According to r²SCAN+rVV10, AlOCl in Pmmn (calculated at 600 K) has a median group velocity v$_g$ of the heat carriers in the most thermally resistive direction of 2.8 km s⁻¹ and a median heat-carrier lifetime in the least thermally conductive direction of 60 ps. At the DFT (r2SCAN) level, colinowensite (BaCuSi$_2$O$_6$) (calculated at 600 K) shows a median speed of the phonons responsible for heat conduction along the easiest heat-flow direction of 1.7 km s⁻¹ and a κ-weighted median phonon lifetime for transport along the most conductive direction of 0.49 ps. According to DFT (r2SCAN), yttrium hafnium oxide (Y$_2$HfO$_5$) in Pnma (calculated at 300 K) has a median speed of the phonons responsible for heat conduction along the easiest heat-flow direction of 2.3 km s⁻¹ and a κ-weighted median phonon lifetime for transport along the most conductive direction of 8.3 ps. At the DFT (r2SCAN) level, sodium magnesium chloride (Na$_2$MgCl$_4$) in Pbam (calculated at 300 K) shows a median group velocity v$_g$ of the heat carriers in the most thermally resistive direction of 1.5 km s⁻¹ and a median heat-carrier lifetime in the least thermally conductive direction of 1.8 ps. According to r²SCAN+rVV10, chromium zirconium sulfide (CrZr$_3$S$_8$) in R$\bar{3}$m (calculated at 300 K) has a median group velocity v$_g$ of the heat carriers in the most thermally resistive direction of 2.1 km s⁻¹ and a median heat-carrier lifetime in the least thermally conductive direction of 22 ps. According to r²SCAN+U, strontium iron scandium oxide (Sr$_3$FeScO$_6$) in R$\bar{3}$c (calculated at 300 K) has a median group velocity v$_g$ of the heat carriers in the most thermally resistive direction of 2.6 km s⁻¹ and a median heat-carrier lifetime in the least thermally conductive direction of 8.7 ps. According to DFT (r2SCAN), RbBe$_2$PH$_2$ in Cmcm (calculated at 300 K) has a median speed of the phonons responsible for heat conduction along the easiest heat-flow direction of 3.9 km s⁻¹ and a κ-weighted median phonon lifetime for transport along the most conductive direction of 2.5 ps. At the r²SCAN+rVV10 level, vanadium selenide (VSe$_3$) in P2$_1$/m (calculated at 600 K) shows a median speed of the phonons responsible for heat conduction along the easiest heat-flow direction of 1.8 km s⁻¹ and a κ-weighted median phonon lifetime for transport along the most conductive direction of 5.5 ps.